formula; method; interface energy [J/m²]
Si(111) with a TiSi overlayer, with interfacial Sc; r²SCAN; 0.75
La on 3C-SiC(110); r²SCAN; 1.14
InP(110) with a TaNi2 overlayer; r²SCAN; 0.87
Rh on InAlAs2(001); r²SCAN; -0.392
β-Ga2O3(001) with a HfRu overlayer; r²SCAN; -0.86
Ge(100) with an α-FeSi2 overlayer; r²SCAN; 1.67
Ni2P on β-Ga2O3(001); r²SCAN; 1.46
NbSn2 on Si(001); r²SCAN; 1.05
Mg2Au on Si(111); r²SCAN; 0.78
AlGaAs2(001) with a WC overlayer; r²SCAN; 2.48
InP(100) with a Sc5Sn3 overlayer; r²SCAN; -0.94
GaAs(100) with an Os overlayer; r²SCAN; 2.04
Si(100) with a NiSi2 overlayer, with interfacial Cl; r²SCAN; 0.60
Si(100) with an Er3Si5 overlayer, with interfacial Be; r²SCAN; 0.81
IrSi on ZnSe(001); r²SCAN; 1.81
MgGa2 on GaN(000-1); r²SCAN; 0.89
ZnO(000-1) with an IrSn overlayer; r²SCAN; 0.60
Ga2AsP(110) with a Dy overlayer; r²SCAN; -2.95
c-BN(001) with an YB12 overlayer; r²SCAN; 2.76
3C-SiC(100) with a W overlayer; r²SCAN; 2.38
BeTe(001) with a Rh2Si overlayer; r²SCAN; 1.35
Si(100) with an Ag3Sn overlayer; r²SCAN; 0.92
AlN(10-10) with an Os overlayer; r²SCAN; 3.78
CdSe(10-10) with a Mg overlayer; r²SCAN; -1.39
Ga2AsSb(001) with a Zr overlayer; r²SCAN; -1.74
O-terminated diamond(100) with a LaSn3 overlayer; r²SCAN; -4.40
diamond(100) with a Sc2Pt overlayer; r²SCAN; 3.16
AlGaAs2(001) with an Ag overlayer; r²SCAN; 0.98
Si(110) with a ZrSi2 overlayer, with interfacial Mo; r²SCAN; 1.05
AlN(000-1) with a ScPd overlayer; r²SCAN; 1.47
InGaP2(001) with a PtPb4 overlayer; r²SCAN; 0.59
Ge(110) with a VNi2Ga overlayer; r²SCAN; 0.76